DFT results

We ran r2SCAN+rVV10 on ordered Ac2Se0.5S2.5 [Immm, no. 71] and found that its hole mass (along c) is 0.67 m_e, its hole mass (along a) is 3.3 m_e and its hole mass (along b) is 13 m_e.
We ran r2SCAN on Mg4Au5Bi [P4/mmm, no. 123] and found that its field gradient Vzz (Bi) is 15.0 ×10²¹ V/m², its field gradient's asymmetry (Bi) is 0.00, its quadrupole coupling size (Bi) is 153 MHz and its highest NQR line (Bi) is 25.5 MHz.
We ran r2SCAN on Cu(SO2)2(PF6)2 [Fdd2, no. 43] and found that its effective density of valence states at 300 K is 5.1e+20 per cm³, its distance to the next valence band of its spin is 0.00 eV and its distance to the valence top of the other spin is 0.53 eV.
When VN2O7 [P21/c, no. 14] is calculated with r2SCAN+U+rVV10, the volume is 12.9 Å³/atom.